At the HSE06 level, Li2BeF4 (R-3) shows a calculated band gap of 10.05 eV.